{"compound": "C8H16FeN4Na2O4S2", "space_group": "P21/c", "method": "r2SCAN+rVV10", "exfoliation energy normalised by in-plane area [meV/Å^2]": 25.4, "E_exf per atom [meV per atom]": 39, "monolayer ionization energy [eV]": 4.86, "electron affinity EEA of the free-standing monolayer [eV]": 1.49}
{"compound": "TlRuBr6", "space_group": "C2/m", "method": "r2SCAN+rVV10", "exfoliation energy normalised by in-plane area [meV/Å^2]": 15.7, "E_exf per atom [meV per atom]": 82, "monolayer ionization energy [eV]": 6.09, "electron affinity EEA of the free-standing monolayer [eV]": 5.59}